Computed values

r2SCAN+rVV10 run on HgAsP in P3m1 finished: E_hull = 66 meV/atom, E_coh per atom = 2.38 eV per atom, mass density = 6.80 g/cc, formation enthalpy with spin-orbit coupling = 0.087 eV per atom
r2SCAN meta-GGA run on SrPuO3 in Imma finished: E_hull = 42 meV/atom, E_coh per atom = 6.03 eV per atom, mass density = 7.97 g/cc, formation enthalpy with spin-orbit coupling = -3.354 eV per atom